monoclinic Nb$_{7}$As$_{4}$ (C2/m) by r²SCAN -> intraband plasma frequency 2.56 eV, rms Fermi velocity ⟨v_F²⟩^(1/2) 2.79 ×10⁵ m/s, product of electrical resistivity ρ and carrier mean free path λ 22.8 ×10⁻¹⁶ Ω m², min. plasma freq. 2.22 eV, ω$_{p}$,max 3.01 eV, resistivity–mean free path product along the best axis 17.3 ×10⁻¹⁶ Ω m²
Fe2NiAl (Immm) by r²SCAN -> intraband plasma frequency 5.92 eV, rms Fermi velocity ⟨v_F²⟩^(1/2) 5.53 ×10⁵ m/s, product of electrical resistivity ρ and carrier mean free path λ 9.17 ×10⁻¹⁶ Ω m², min. plasma freq. 5.42 eV, ω$_{p}$,max 6.26 eV, resistivity–mean free path product along the best axis 7.64 ×10⁻¹⁶ Ω m²
NiCuGa6 (Cmmm) by r²SCAN -> intraband plasma frequency 6.88 eV, rms Fermi velocity ⟨v_F²⟩^(1/2) 10.2 ×10⁵ m/s, product of electrical resistivity ρ and carrier mean free path λ 11.0 ×10⁻¹⁶ Ω m², min. plasma freq. 5.37 eV, ω$_{p}$,max 8.05 eV, resistivity–mean free path product along the best axis 8.50 ×10⁻¹⁶ Ω m²
monoclinic Ta$_{3}$NbC (C2/m) by r²SCAN -> intraband plasma frequency 5.09 eV, rms Fermi velocity ⟨v_F²⟩^(1/2) 5.11 ×10⁵ m/s, product of electrical resistivity ρ and carrier mean free path λ 10.2 ×10⁻¹⁶ Ω m², min. plasma freq. 3.10 eV, ω$_{p}$,max 6.83 eV, resistivity–mean free path product along the best axis 5.87 ×10⁻¹⁶ Ω m²
tetragonal EuOs$_{4}$B$_{4}$ (P4$_{2}$/n) by r²SCAN -> intraband plasma frequency 1.93 eV, rms Fermi velocity ⟨v_F²⟩^(1/2) 1.68 ×10⁵ m/s, product of electrical resistivity ρ and carrier mean free path λ 24.3 ×10⁻¹⁶ Ω m², min. plasma freq. 1.92 eV, ω$_{p}$,max 1.93 eV, resistivity–mean free path product along the best axis 23.9 ×10⁻¹⁶ Ω m²
tetragonal VW$_{5}$Mo$_{2}$ (I4/mmm) by r²SCAN -> intraband plasma frequency 7.11 eV, rms Fermi velocity ⟨v_F²⟩^(1/2) 8.79 ×10⁵ m/s, product of electrical resistivity ρ and carrier mean free path λ 9.12 ×10⁻¹⁶ Ω m², min. plasma freq. 7.09 eV, ω$_{p}$,max 7.17 eV, resistivity–mean free path product along the best axis 8.99 ×10⁻¹⁶ Ω m²
rhombohedral La$_{8}$As$_{3}$TeSe$_{4}$ (R$\bar{3}$m) by r2SCAN+rVV10 -> intraband plasma frequency 3.44 eV, rms Fermi velocity ⟨v_F²⟩^(1/2) 5.55 ×10⁵ m/s, product of electrical resistivity ρ and carrier mean free path λ 24.4 ×10⁻¹⁶ Ω m², min. plasma freq. 3.32 eV, ω$_{p}$,max 3.67 eV, resistivity–mean free path product along the best axis 21.9 ×10⁻¹⁶ Ω m²
tetragonal ScFe$_{4}$Ga$_{8}$ (I4/mmm) by r²SCAN -> intraband plasma frequency 4.29 eV, rms Fermi velocity ⟨v_F²⟩^(1/2) 4.72 ×10⁵ m/s, product of electrical resistivity ρ and carrier mean free path λ 14.2 ×10⁻¹⁶ Ω m², min. plasma freq. 3.47 eV, ω$_{p}$,max 4.65 eV, resistivity–mean free path product along the best axis 12.0 ×10⁻¹⁶ Ω m²
monoclinic Pt$_{5}$B (P2$_{1}$/c) by r²SCAN -> intraband plasma frequency 5.01 eV, rms Fermi velocity ⟨v_F²⟩^(1/2) 4.41 ×10⁵ m/s, product of electrical resistivity ρ and carrier mean free path λ 9.78 ×10⁻¹⁶ Ω m², min. plasma freq. 4.87 eV, ω$_{p}$,max 5.19 eV, resistivity–mean free path product along the best axis 9.20 ×10⁻¹⁶ Ω m²
tetragonal Sr$_{2}$Pt$_{4}$Ga$_{3}$Sn (P$\bar{4}$m2) by r²SCAN -> intraband plasma frequency 4.39 eV, rms Fermi velocity ⟨v_F²⟩^(1/2) 5.76 ×10⁵ m/s, product of electrical resistivity ρ and carrier mean free path λ 15.7 ×10⁻¹⁶ Ω m², min. plasma freq. 2.69 eV, ω$_{p}$,max 5.03 eV, resistivity–mean free path product along the best axis 12.1 ×10⁻¹⁶ Ω m²
hexagonal Ca$_{3}$Cu$_{8}$Sn$_{4}$ (P6$_{3}$mc) by r²SCAN -> intraband plasma frequency 2.46 eV, rms Fermi velocity ⟨v_F²⟩^(1/2) 3.41 ×10⁵ m/s, product of electrical resistivity ρ and carrier mean free path λ 30.2 ×10⁻¹⁶ Ω m², min. plasma freq. 2.30 eV, ω$_{p}$,max 2.54 eV, resistivity–mean free path product along the best axis 29.2 ×10⁻¹⁶ Ω m²
tetragonal PdPt$_{9}$Sb$_{2}$ (P4/mmm) by r²SCAN -> intraband plasma frequency 3.20 eV, rms Fermi velocity ⟨v_F²⟩^(1/2) 3.03 ×10⁵ m/s, product of electrical resistivity ρ and carrier mean free path λ 16.6 ×10⁻¹⁶ Ω m², min. plasma freq. 2.47 eV, ω$_{p}$,max 3.50 eV, resistivity–mean free path product along the best axis 14.5 ×10⁻¹⁶ Ω m²
tetragonal EuIn (P4/mmm) by r²SCAN -> intraband plasma frequency 4.23 eV, rms Fermi velocity ⟨v_F²⟩^(1/2) 4.90 ×10⁵ m/s, product of electrical resistivity ρ and carrier mean free path λ 14.4 ×10⁻¹⁶ Ω m², min. plasma freq. 4.15 eV, ω$_{p}$,max 4.27 eV, resistivity–mean free path product along the best axis 14.3 ×10⁻¹⁶ Ω m²
orthorhombic Sc$_{3}$ZnO (Cmcm) by r²SCAN -> intraband plasma frequency 2.41 eV, rms Fermi velocity ⟨v_F²⟩^(1/2) 2.96 ×10⁵ m/s, product of electrical resistivity ρ and carrier mean free path λ 27.7 ×10⁻¹⁶ Ω m², min. plasma freq. 0.98 eV, ω$_{p}$,max 3.60 eV, resistivity–mean free path product along the best axis 13.9 ×10⁻¹⁶ Ω m²
monoclinic Cu$_{2}$InF$_{8}$ (C2/m) by r²SCAN -> intraband plasma frequency 1.82 eV, rms Fermi velocity ⟨v_F²⟩^(1/2) 4.10 ×10⁵ m/s, product of electrical resistivity ρ and carrier mean free path λ 60.6 ×10⁻¹⁶ Ω m², min. plasma freq. 0.06 eV, ω$_{p}$,max 3.16 eV, resistivity–mean free path product along the best axis 20.2 ×10⁻¹⁶ Ω m²
hexagonal PdAg$_{2}$Zn$_{6}$ (P$\bar{6}$2m) by r²SCAN -> intraband plasma frequency 7.47 eV, rms Fermi velocity ⟨v_F²⟩^(1/2) 10.0 ×10⁵ m/s, product of electrical resistivity ρ and carrier mean free path λ 9.88 ×10⁻¹⁶ Ω m², min. plasma freq. 6.48 eV, ω$_{p}$,max 7.93 eV, resistivity–mean free path product along the best axis 9.66 ×10⁻¹⁶ Ω m²
PtGa (P213) by r²SCAN -> intraband plasma frequency 3.32 eV, rms Fermi velocity ⟨v_F²⟩^(1/2) 5.52 ×10⁵ m/s, product of electrical resistivity ρ and carrier mean free path λ 25.8 ×10⁻¹⁶ Ω m²
CaY2P (R-3m) by r2SCAN+rVV10 -> intraband plasma frequency 2.36 eV, rms Fermi velocity ⟨v_F²⟩^(1/2) 3.07 ×10⁵ m/s, product of electrical resistivity ρ and carrier mean free path λ 28.0 ×10⁻¹⁶ Ω m², min. plasma freq. 1.91 eV, ω$_{p}$,max 2.56 eV, resistivity–mean free path product along the best axis 24.2 ×10⁻¹⁶ Ω m²
triclinic Fe$_{3}$Rh$_{2}$Ir$_{6}$ (P$\bar{1}$) by r²SCAN -> intraband plasma frequency 2.62 eV, rms Fermi velocity ⟨v_F²⟩^(1/2) 2.15 ×10⁵ m/s, product of electrical resistivity ρ and carrier mean free path λ 17.1 ×10⁻¹⁶ Ω m², min. plasma freq. 2.33 eV, ω$_{p}$,max 2.93 eV, resistivity–mean free path product along the best axis 14.3 ×10⁻¹⁶ Ω m²
MnTi4S8 (P-3m1) by r2SCAN+rVV10 -> intraband plasma frequency 1.42 eV, rms Fermi velocity ⟨v_F²⟩^(1/2) 2.37 ×10⁵ m/s, product of electrical resistivity ρ and carrier mean free path λ 63.8 ×10⁻¹⁶ Ω m², min. plasma freq. 0.40 eV, ω$_{p}$,max 1.71 eV, resistivity–mean free path product along the best axis 44.3 ×10⁻¹⁶ Ω m²
monoclinic Cu$_{3}$Au$_{4}$Al$_{2}$ (C2/m) by r²SCAN -> intraband plasma frequency 6.96 eV, rms Fermi velocity ⟨v_F²⟩^(1/2) 10.2 ×10⁵ m/s, product of electrical resistivity ρ and carrier mean free path λ 10.7 ×10⁻¹⁶ Ω m², min. plasma freq. 6.56 eV, ω$_{p}$,max 7.34 eV, resistivity–mean free path product along the best axis 9.87 ×10⁻¹⁶ Ω m²
orthorhombic Ti$_{2}$Ni$_{3}$Si$_{4}$ (Cmce) by r²SCAN -> intraband plasma frequency 2.81 eV, rms Fermi velocity ⟨v_F²⟩^(1/2) 3.04 ×10⁵ m/s, product of electrical resistivity ρ and carrier mean free path λ 20.3 ×10⁻¹⁶ Ω m², min. plasma freq. 2.15 eV, ω$_{p}$,max 3.22 eV, resistivity–mean free path product along the best axis 14.5 ×10⁻¹⁶ Ω m²
monoclinic CaMnAl$_{11}$ (C2/m) by r²SCAN -> intraband plasma frequency 4.36 eV, rms Fermi velocity ⟨v_F²⟩^(1/2) 5.60 ×10⁵ m/s, product of electrical resistivity ρ and carrier mean free path λ 15.7 ×10⁻¹⁶ Ω m², min. plasma freq. 2.93 eV, ω$_{p}$,max 5.13 eV, resistivity–mean free path product along the best axis 11.7 ×10⁻¹⁶ Ω m²
Y5Cu4In (P4/mmm) by r²SCAN -> intraband plasma frequency 4.22 eV, rms Fermi velocity ⟨v_F²⟩^(1/2) 4.84 ×10⁵ m/s, product of electrical resistivity ρ and carrier mean free path λ 14.2 ×10⁻¹⁶ Ω m², min. plasma freq. 3.71 eV, ω$_{p}$,max 4.46 eV, resistivity–mean free path product along the best axis 12.6 ×10⁻¹⁶ Ω m²